melt-quenched amorphous SiN₁.₃₃₃, S_{N} defect, mean across sites by HSE06 (remark: this method missed its lab check in oxides; a learned potential made the glass; only 3 of 6 sites gave a value) => vertical defect level above Ev, charge state +1 to 0 3.85 eV, vertical transition level (+1 → 0), depth below the conduction band minimum 0.42 eV, vertical defect level above Ev, charge state 0 to +1 1.39 eV, vertical transition level (0 → +1), depth below the conduction band minimum 2.89 eV, vertical defect level above Ev, charge state 0 to -1 3.94 eV, vertical transition level (0 → -1), depth below the conduction band minimum 0.34 eV